Calculated properties

Q: What does r2SCAN give for cubic Y₄Rh₇Ge₆ (Im3̄m)?
A: The E_hull is 0.0 meV per atom, the cohesive energy per atom is 5.58 eV atom⁻¹, the electronic density of states at the Fermi level N(EF) is 0.51 per eV per atom, the bare linear specific-heat coefficient γb is 20.6 mJ/(mol K²) and the D_calc is 8.60 g cm⁻³.

Task: estimate the PBEsol+DMFT result for tetragonal CoRuAg (I4mm).
Answer: Sommerfeld constant 17.469 mJ/(mol K²)

Task: estimate the r2SCAN+rVV10 result for BaSrVS4 (P21/m).
Answer: heat capacity at 50 K and constant volume 58.8 J/(mol K), heat capacity at 100 K and constant volume 108.5 J/(mol K), heat capacity at 200 K and constant volume 146.3 J/(mol K), heat capacity at 298 K and constant volume 159.6 J/(mol K), heat capacity at 600 K and constant volume 170.8 J/(mol K) and heat capacity at 1000 K and constant volume 172.9 J/(mol K)

Q: What does r2SCAN give for cubic Nb₆FeCo (Pm3̄)?
A: The E_hull is 64 meV per atom, the cohesive energy per atom is 5.99 eV atom⁻¹, the electronic density of states at the Fermi level N(EF) is 0.92 per eV per atom, the bare linear specific-heat coefficient γb is 17.36 mJ/(mol K²) and the D_calc is 8.48 g cm⁻³.

Task: estimate the r2SCAN result for rhombohedral MgZnSeS (R3m).
Answer: vibrational entropy at 50 K 13.2 J/(mol K), vibrational entropy at 100 K 40.0 J/(mol K), vibrational entropy at 200 K 88.0 J/(mol K), vibrational entropy at 298 K 122.8 J/(mol K), vibrational entropy at 600 K 189.2 J/(mol K) and vibrational entropy at 1000 K 239.2 J/(mol K)

Q: What does PBEsol+DMFT give for HfCr3C2N2 (C2/m)?
A: The Sommerfeld constant is 12.328 mJ/(mol K²).

Task: estimate the r2SCAN result for hexagonal CaZnSi (P6₃/mmc).
Answer: E_hull 23 meV per atom, cohesive energy per atom 3.25 eV atom⁻¹, electronic density of states at the Fermi level N(EF) 0.26 per eV per atom, bare linear specific-heat coefficient γb 1.86 mJ/(mol K²) and D_calc 3.47 g cm⁻³

Task: estimate the r2SCAN+DMFT at 600 K with a fixed double counting result for cubic Hf₂NbAl (Fm3̄m) (double counting: fixed, bands: r2scan, kelvin: 600).
Answer: relative DMFT spectral weight of the magnetic ions at the poorer gap edge (taken as 0 for no gap or a gap set by a wide band) 0.00 % and electronic heat capacity coefficient by DMFT 7.972 mJ/(mol K²)

Task: estimate the r2SCAN result for Mn8Co2C (Pmmm).
Answer: E_hull 158 meV per atom, cohesive energy per atom 3.90 eV atom⁻¹, electronic density of states at the Fermi level N(EF) 0.65 per eV per atom, bare linear specific-heat coefficient γb 16.9 mJ/(mol K²) and D_calc 7.04 g cm⁻³

Q: What does r2SCAN give for Sc2PdAl (Fm-3m)?
A: The E_hull is 69 meV per atom, the cohesive energy per atom is 4.58 eV atom⁻¹, the electronic density of states at the Fermi level N(EF) is 0.57 per eV per atom, the bare linear specific-heat coefficient γb is 5.40 mJ/(mol K²) and the D_calc is 4.92 g cm⁻³.

Task: estimate the PBEsol+DMFT result for tetragonal RhAl₄Ge (I4₁/amd).
Answer: Sommerfeld constant 4.326 mJ/(mol K²)

Q: What does PBEsol+DMFT give for cubic NbCo₄Al (F4̄3m)?
A: The Sommerfeld constant is 25.056 mJ/(mol K²).

Task: estimate the r2SCAN+rVV10 result for orthorhombic Ba₅In₄Te₄S₇ (Imm2).
Answer: vibrational entropy at 50 K 144 J/(mol K), vibrational entropy at 100 K 346 J/(mol K), vibrational entropy at 200 K 628 J/(mol K), vibrational entropy at 298 K 814 J/(mol K), vibrational entropy at 600 K 1154 J/(mol K) and vibrational entropy at 1000 K 1406 J/(mol K)

Q: What does r2SCAN give for HfZr3Ga2 (Fmm2)?
A: The E_hull is 4 meV per atom, the cohesive energy per atom is 5.36 eV atom⁻¹, the electronic density of states at the Fermi level N(EF) is 0.84 per eV per atom, the bare linear specific-heat coefficient γb is 11.82 mJ/(mol K²), the D_calc is 8.12 g cm⁻³ and the E_form (SOC) is -0.513 eV atom⁻¹.

Q: What does r2SCAN give for rhombohedral Ca₄HgCdPb₂ (R3̄m)?
A: The E_hull is 0.0 meV per atom, the cohesive energy per atom is 2.58 eV atom⁻¹, the electronic density of states at the Fermi level N(EF) is 0.12 per eV per atom, the bare linear specific-heat coefficient γb is 2.24 mJ/(mol K²), the D_calc is 6.46 g cm⁻³ and the E_form (SOC) is -0.671 eV atom⁻¹.

Task: estimate the r2SCAN result for BiPt2O6 (P-31m).
Answer: E_hull 42 meV per atom, cohesive energy per atom 4.20 eV atom⁻¹, electronic density of states at the Fermi level N(EF) 0.23 per eV per atom, bare linear specific-heat coefficient γb 4.86 mJ/(mol K²), D_calc 10.13 g cm⁻³ and E_form (SOC) -0.762 eV atom⁻¹